First-principles data

AlAu2Ca in P63/mmc, No. 194 was studied in DFT (r2SCAN), where its total magnetic moment equals 0.00 μB per formula unit. Within r²SCAN+rVV10, Ge2O3Se in C2 is found to have a total magnetic moment of 0.00 μB per formula unit.